Simulation summary

| formula | symmetry | method | result |
|---|---|---|---|
| MoMnSb$_2$ | P6$_3$/m | r²SCAN+rVV10 | max. atomic moment 4.11 μB; saturation magnetization 0.00 T; absolute DOS spin polarization at E$_F$ 0.00 %; energy gain of the FM state over the most stable alternative spin configuration -24 meV per magnetic atom |
| CaNi$_2$LiZn$_2$ | P$\bar{3}$m1 | HSE03 | lowest zone-center optical phonon frequency (negative if imaginary) 57.54 cm^-1 |